DFT results

At the r2SCAN+rVV10 level, Ge1 Se5 Y5 (space group C2/m, no. 12) shows an elastic stiffness constant C46 of 0.1 GPa.
At the DFT (r2SCAN) level, Cu1 O14 S2 Sm2 Te2 (space group P-1, no. 2) shows an elastic stiffness constant C45 of 7.1 GPa, an elastic stiffness constant C46 of -4.0 GPa and an elastic stiffness constant C56 of 3.5 GPa.
According to DFT (r2SCAN), BaSiF (space group R-3m) has an elastic stiffness constant C11 of 99.1 GPa, an elastic stiffness constant C12 of 40.0 GPa, an elastic stiffness constant C13 of 31.5 GPa, an elastic stiffness constant C33 of 100 GPa, an elastic stiffness constant C44 of 36.9 GPa and an elastic stiffness constant C14 of 9.9 GPa.
According to r2SCAN+rVV10, C8H8DyNO9 (space group P-1, no. 2) has an elastic stiffness constant C24 of 6.4 GPa, an elastic stiffness constant C25 of 0.1 GPa, an elastic stiffness constant C26 of -0.5 GPa, an elastic stiffness constant C34 of -18.5 GPa, an elastic stiffness constant C35 of 10.7 GPa and an elastic stiffness constant C36 of -5.2 GPa.
At the r2SCAN+rVV10 level, C13H7Cl3O3 (space group P-1) shows an elastic stiffness constant C11 of 23.4 GPa, an elastic stiffness constant C12 of 8.7 GPa, an elastic stiffness constant C13 of 7.1 GPa, an elastic stiffness constant C22 of 17.1 GPa, an elastic stiffness constant C23 of 12.3 GPa and an elastic stiffness constant C33 of 33.8 GPa.
According to DFT (r2SCAN), Bi3 Cu1 S5 (space group C2/m, no. 12) has an elastic stiffness constant C44 of 6.6 GPa, an elastic stiffness constant C55 of 21.2 GPa, an elastic stiffness constant C66 of 23.6 GPa, an elastic stiffness constant C15 of 7.8 GPa, an elastic stiffness constant C25 of 6.0 GPa and an elastic stiffness constant C35 of 16.1 GPa.
According to DFT (r2SCAN), As1 La1 O1 Pd1 (space group P4/nmm, no. 129) has an elastic stiffness constant C11 of 171 GPa, an elastic stiffness constant C12 of 59.6 GPa, an elastic stiffness constant C13 of 68.9 GPa, an elastic stiffness constant C33 of 101 GPa, an elastic stiffness constant C44 of 37.5 GPa and an elastic stiffness constant C66 of 49.5 GPa.
At the r2SCAN+rVV10 level, Ba3 Ge1 O1 (space group Pm-3m, no. 221) shows an elastic stiffness constant C11 of 88.4 GPa, an elastic stiffness constant C12 of 22.2 GPa and an elastic stiffness constant C44 of 26.6 GPa.
According to r2SCAN+rVV10, C16H6O8Pb2 (space group C2/m, no. 12) has an elastic stiffness constant C44 of 14.0 GPa, an elastic stiffness constant C55 of 15.4 GPa, an elastic stiffness constant C66 of 7.3 GPa, an elastic stiffness constant C15 of -1.3 GPa, an elastic stiffness constant C25 of -1.4 GPa and an elastic stiffness constant C35 of 27.0 GPa.
According to r2SCAN+rVV10, Se (space group C2/m, no. 12) has an elastic stiffness constant C11 of 18.8 GPa, an elastic stiffness constant C12 of 14.5 GPa, an elastic stiffness constant C13 of 25.6 GPa, an elastic stiffness constant C22 of 104 GPa, an elastic stiffness constant C23 of 38.5 GPa and an elastic stiffness constant C33 of 76.5 GPa.
At the DFT (r2SCAN) level, Al5 Ni4 Ru1 (space group P4/mmm, no. 123) shows an elastic stiffness constant C11 of 260 GPa, an elastic stiffness constant C12 of 140 GPa, an elastic stiffness constant C13 of 146 GPa, an elastic stiffness constant C33 of 263 GPa, an elastic stiffness constant C44 of 128 GPa and an elastic stiffness constant C66 of 136 GPa.
According to r2SCAN+rVV10, TeSe2 (space group R-3m) has an elastic stiffness constant C11 of 81.4 GPa, an elastic stiffness constant C12 of 23.6 GPa, an elastic stiffness constant C13 of 14.0 GPa, an elastic stiffness constant C33 of 32.6 GPa, an elastic stiffness constant C44 of 6.9 GPa and an elastic stiffness constant C14 of -1.4 GPa.
At the DFT (r2SCAN) level, Zn2InAl2 (space group I4/mmm) shows an elastic stiffness constant C11 of 121 GPa, an elastic stiffness constant C12 of 59.1 GPa, an elastic stiffness constant C13 of 23.9 GPa, an elastic stiffness constant C33 of 155 GPa, an elastic stiffness constant C44 of 39.3 GPa and an elastic stiffness constant C66 of 22.4 GPa.
At the DFT (r2SCAN) level, Cu4 Gd4 Rb2 S9 (space group C2/m, no. 12) shows an elastic stiffness constant C11 of 94.9 GPa, an elastic stiffness constant C12 of 41.5 GPa, an elastic stiffness constant C13 of 35.7 GPa, an elastic stiffness constant C22 of 123 GPa, an elastic stiffness constant C23 of 22.3 GPa and an elastic stiffness constant C33 of 105 GPa.
At the DFT (r2SCAN) level, Cr1 V1 Zr1 (space group Imma, no. 74) shows an elastic stiffness constant C44 of 40.5 GPa, an elastic stiffness constant C55 of 19.2 GPa and an elastic stiffness constant C66 of 14.7 GPa.
According to DFT (r2SCAN), ThO2 (space group Fm-3m) has an elastic stiffness constant C11 of 372 GPa, an elastic stiffness constant C12 of 114 GPa and an elastic stiffness constant C44 of 75.9 GPa. In the lab, it shows a C11 of 367 GPa (fluorite, single crystal), a C12 of 106 GPa (fluorite, single crystal) and a C44 of 79.7 GPa (cubic, single crystal, 298 K).
At the DFT (r2SCAN) level, Hf1 N1 Zr2 (space group Cmc2_1, no. 36) shows an elastic stiffness constant C11 of 293 GPa, an elastic stiffness constant C12 of 82.2 GPa, an elastic stiffness constant C13 of 60.3 GPa, an elastic stiffness constant C22 of 236 GPa, an elastic stiffness constant C23 of 96.0 GPa and an elastic stiffness constant C33 of 249 GPa.
According to r2SCAN+rVV10, Mg2 Te6 Tl3 U1 (space group C2/m, no. 12) has an elastic stiffness constant C46 of 8.7 GPa.
At the r2SCAN+rVV10 level, C4H6ClLiO6 (space group P-1, no. 2) shows an elastic stiffness constant C11 of 26.2 GPa, an elastic stiffness constant C12 of 11.9 GPa, an elastic stiffness constant C13 of 10.5 GPa, an elastic stiffness constant C22 of 25.4 GPa, an elastic stiffness constant C23 of 9.9 GPa and an elastic stiffness constant C33 of 28.2 GPa.
At the r2SCAN+U level, NiSnSbO6 (space group C2/c) shows an elastic stiffness constant C11 of 278 GPa, an elastic stiffness constant C12 of 134 GPa, an elastic stiffness constant C13 of 91.6 GPa, an elastic stiffness constant C22 of 312 GPa, an elastic stiffness constant C23 of 97.2 GPa and an elastic stiffness constant C33 of 179 GPa.
According to DFT (r2SCAN), Cu2CdSiSe3S (space group Cm) has an elastic stiffness constant C44 of 36.2 GPa, an elastic stiffness constant C55 of 37.4 GPa, an elastic stiffness constant C66 of 17.2 GPa, an elastic stiffness constant C15 of -0.5 GPa, an elastic stiffness constant C25 of 0.0 GPa and an elastic stiffness constant C35 of -1.0 GPa.
At the r2SCAN+rVV10 level, Bi2 Se7 Sn4 (space group C2/m, no. 12) shows an elastic stiffness constant C44 of 13.2 GPa, an elastic stiffness constant C55 of 35.3 GPa, an elastic stiffness constant C66 of 5.5 GPa, an elastic stiffness constant C15 of 18.3 GPa, an elastic stiffness constant C25 of -1.6 GPa and an elastic stiffness constant C35 of -14.1 GPa.
According to DFT (r2SCAN), Ca1 Co5 Zn7 (space group Imm2, no. 44) has an elastic stiffness constant C11 of 231 GPa, an elastic stiffness constant C12 of 74.1 GPa, an elastic stiffness constant C13 of 51.0 GPa, an elastic stiffness constant C22 of 229 GPa, an elastic stiffness constant C23 of 35.0 GPa and an elastic stiffness constant C33 of 228 GPa.
At the r2SCAN+rVV10 level, Cs1 I4 In1 (space group P2_1/c, no. 14) shows an elastic stiffness constant C46 of 1.4 GPa.
At the DFT (r2SCAN) level, Y2Rh2In3 (space group C2/m) shows an elastic stiffness constant C44 of 58.7 GPa, an elastic stiffness constant C55 of 49.0 GPa, an elastic stiffness constant C66 of 28.5 GPa, an elastic stiffness constant C15 of -1.1 GPa, an elastic stiffness constant C25 of -5.0 GPa and an elastic stiffness constant C35 of 21.1 GPa.
At the r2SCAN+U level, Cr1 O7 Ru1 Y2 (space group Imma, no. 74) shows an elastic stiffness constant C44 of 99.9 GPa, an elastic stiffness constant C55 of 112 GPa and an elastic stiffness constant C66 of 102 GPa.
According to DFT (r2SCAN), ZrRu3B2 (space group P6/mmm) has an elastic stiffness constant C11 of 411 GPa, an elastic stiffness constant C12 of 216 GPa, an elastic stiffness constant C13 of 175 GPa, an elastic stiffness constant C33 of 447 GPa and an elastic stiffness constant C44 of 138 GPa.
At the DFT (r2SCAN) level, As4 Co1 Pd1 (space group P2/m, no. 10) shows an elastic stiffness constant C11 of 209 GPa, an elastic stiffness constant C12 of 123 GPa, an elastic stiffness constant C13 of 69.4 GPa, an elastic stiffness constant C22 of 169 GPa, an elastic stiffness constant C23 of 58.0 GPa and an elastic stiffness constant C33 of 305 GPa.
According to r2SCAN+rVV10, C7H6ClNO4S (space group P-1, no. 2) has an elastic stiffness constant C45 of -0.3 GPa, an elastic stiffness constant C46 of -1.5 GPa and an elastic stiffness constant C56 of -4.6 GPa.
According to r2SCAN+rVV10, tetragonal CsSrCl3 has an elastic stiffness constant C11 of 31.7 GPa, an elastic stiffness constant C12 of 18.9 GPa, an elastic stiffness constant C13 of 15.5 GPa, an elastic stiffness constant C33 of 59.8 GPa, an elastic stiffness constant C44 of 8.0 GPa and an elastic stiffness constant C66 of 16.5 GPa.
At the DFT (r2SCAN) level, ordered CuTe0.5S1.5 (space group Cc, no. 9) shows an elastic stiffness constant C46 of -9.3 GPa.
According to r2SCAN+rVV10, Mn1 P1 Rb1 (space group P4/nmm, no. 129) has an elastic stiffness constant C11 of 83.3 GPa, an elastic stiffness constant C12 of 4.0 GPa, an elastic stiffness constant C13 of 16.6 GPa, an elastic stiffness constant C33 of 33.3 GPa, an elastic stiffness constant C44 of 14.0 GPa and an elastic stiffness constant C66 of 36.5 GPa.